* Mg2ZnO3 (space group No. 12): PET-OMAD-S (machine-learned potential) unit cell volume 227.8 Å³, number of atoms in the cell 24
* W6PtRh (space group No. 123): DFT (PBEsol) unit cell volume (8 atoms) 122.4 Å³
* Cs2Sn2Br5Cl (space group Pmc21): rev-vdW-DF2 unit cell volume 731.4 Å³, number of formula units Z 2
* Zr3InC (space group No. 221): r2SCAN meta-GGA unit cell volume (Z = 1) 95.30 Å³, volume per atom 19.06 Å³
* Zr2Ni2Cu (space group No. 15): r2SCAN meta-GGA unit cell volume (Z = 4) 307.3 Å³
* AgAl12 (space group No. 148): r2SCAN meta-GGA unit cell volume (hexagonal axes) 626.7 Å³, number of formula units Z 3
* GaAl5As6 (space group No. 6): GFN1-xTB (tight binding) unit cell volume 264.6 Å³, number of atoms in the cell 12
* orthorhombic palladium diselenide: r2SCAN meta-GGA unit cell volume (Z = 4) 277.1 Å³
* Ba2SnS4 (space group No. 40): DFT (PBE) unit cell volume 874.2 Å³, number of atoms in the cell 28
* lead niobate (PbNb2O6) (space group No. 12): DFT (PBEsol) unit cell volume (Z = 2) 264.0 Å³
* WRuCuNi (space group No. 47): DFT (PBEsol) unit cell volume (Z = 1) 50.69 Å³
* ZrMoCN (space group No. 156): PET-OMat-S (machine-learned potential) unit cell volume 44.73 Å³, number of formula units Z 1